[r2SCAN] glassy SiLaOxNy (Si:La = 91:9, O:N = 94:6) (remark: a learned potential made the glass): theoretical energy gap including band tails = 3.850 eV
[r2SCAN] barium uranium cobalt oxide (Ba2UCoO6) [Fm-3m, no. 225]: formation energy = -2.90 eV/atom
[r2SCAN] Y3VPd12 [P4/mmm]: Y 4d PDOS per atom integrated over occupied states = 2.0, normalized first moment of the occupied Y 4d projected density of states about EF = -2.86 eV, V 3d PDOS per atom integrated over occupied states = 3.6, normalized first moment of the occupied V 3d projected density of states about EF = -2.03 eV, Pd 4d PDOS per atom integrated over occupied states = 9.3, normalized first moment of the occupied Pd 4d projected density of states about EF = -2.75 eV
[HSE06] intermetallic YCu2Sn2 [P4/nmm, no. 129], biaxial ε∥ = -2%, (001) plane (remark: doubtful): E_strained − E_unstrained = 6.482 meV/atom
[PBEsol] AgCuHgSnTe4 [I-4, no. 82], P = 2 GPa: minimum optical phonon frequency ω_min at the Γ point (imaginary modes negative) = 22.99 cm^-1
[r2SCAN+U] Cu2MgPtO4 [Cmmm]: volume = 11.5 Å³/atom
[r2SCAN+rVV10] barium bismuth selenide (BaBiSe3) [C2/m, no. 12] (remark: elastically unstable): theoretical density = 5.76 g cm⁻³
[r2SCAN+rVV10] LaTe1−xBix (x = 0.267) [Fm-3m, no. 225], random solid solution: mixing enthalpy ΔH_mix = -12.1 meV/atom, regular-solution interaction parameter = -0.124 eV per shared site, theoretical density = 6.95 g cm⁻³, excess volume relative to Vegard's law = 0.0 %